First-principles data

r²SCAN run on ordered YAgSe₁.₅S₀.₅ (Cm, monoclinic), at 4 GPa finished: lattice constant a = 14.09 Å, lattice constant b = 4.111 Å, lattice constant c = 6.899 Å, density = 5.901 g/cm³, mean distance to the nearest neighbour = 2.598 Å, shortest distance from Y to its first shell of neighbours = 2.718 Å
r²SCAN run on chalcopyrite silver indium telluride, I_Te center, 1-in-16 replacement finished: lattice constant a = 6.574 Å, lattice constant c = 12.87 Å, mean distance from the doped site to its 4 nearest neighbours = 3.063 Å, change in volume per atom = 1.732 %